{"compound": "Al2MgSe4", "space_group": "R-3m, rhombohedral", "system": "Mg on the Al site (MgAl)", "method": "r2SCAN+rVV10 with HSE06 band edges", "remark": "further charges may be stable", "transition level ε(0/−1) measured from the VBM [eV]": 0.59, "transition level ε(0/−1) measured down from the CBM [eV]": 1.49}
{"compound": "GaBAl3O8", "space_group": "Cm, monoclinic", "method": "mBEEF", "remark": "doubtful: the average over energy may be far from the value at the Fermi level itself, and can even change the other way", "electronic DOS in a window of about ±0.4 eV centered on the Fermi energy [states/eV per atom]": 0.412}
{"compound": "Ir2TaScLa", "space_group": "I-4m2, tetragonal", "method": "r²SCAN", "ωp [eV]": 2.98, "rms Fermi velocity ⟨v_F²⟩^(1/2) [×10⁵ m/s]": 3.25, "interconnect figure of merit ρλ [×10⁻¹⁶ Ω m²]": 18.7, "smallest intraband plasma frequency [eV]": 2.50, "ωp,max [eV]": 3.19, "figure of merit ρλ along the optimal transport axis [×10⁻¹⁶ Ω m²]": 16.6}
{"compound": "BaAgIn2", "space_group": "R3m", "method": "PET-OMAD-S (machine-learned potential)", "elastic stiffness c44 [GPa]": 17.83, "polycrystalline Poisson's ratio ν (Hill average)": 0.279, "longitudinal acoustic velocity (polycrystalline average) [km s⁻¹]": 3.087, "vt (polycrystal) [km s⁻¹]": 1.710, "ΘD (elastic) [K]": 182.8}
{"compound": "ZrSc2Se", "space_group": "Cmcm, orthorhombic", "method": "r²SCAN", "PDOS(EF) of scandium 3d orbitals per eV per atom of Sc": 1.04, "PDOS(EF) of zirconium 4d orbitals per eV per atom of Zr": 0.73, "PDOS(EF) of selenium 4p orbitals per eV per atom of Se": 0.051}
{"compound": "ScPt3Ga2", "space_group": "P63/mmc", "method": "r²SCAN", "PDOS(EF) of scandium 3d orbitals per eV per atom of Sc": 0.46, "PDOS(EF) of platinum 5d orbitals per eV per atom of Pt": 0.19, "PDOS(EF) of gallium 4s orbitals per eV per atom of Ga": 0.040, "PDOS(EF) of gallium 4p orbitals per eV per atom of Ga": 0.19}
{"compound": "NbTiC", "space_group": "Cm, monoclinic", "method": "SevenNet-0 (machine-learned potential)", "enthalpy of formation [eV/atom]": -0.65}
{"compound": "KHgRu2O8", "space_group": "P-1", "method": "r²SCAN", "total magnetic moment per atom [μB per atom]": 0.00}
{"compound": "iridium monoboride (IrB)", "space_group": "P63/mmc, hexagonal", "method": "r²SCAN", "remark": "without LO-TO splitting", "highest phonon wavenumber at q = 0 (without LO–TO splitting) [cm-1]": 639}
{"compound": "platinum silicide (PtSi)", "space_group": "R-3m, rhombohedral", "method": "r²SCAN", "Si-site Vzz [×10²¹ V/m²]": 0.59, "ηQ(Si)": 0.06}
{"compound": "Zn2Ag4Mg5", "space_group": "P-1, triclinic", "method": "r²SCAN", "interband contribution to ε2 at 0.5 eV": 58, "interband contribution to ε2 at 0.75 eV": 22, "interband contribution to ε2 at 1 eV": 20, "interband contribution to ε2 at 1.25 eV": 18, "interband contribution to ε2 at 1.5 eV": 20, "interband contribution to ε2 at 2 eV": 27}
{"compound": "Co3OF5", "space_group": "Amm2, orthorhombic", "method": "r2SCAN+U", "theoretical energy band gap [eV]": 1.33}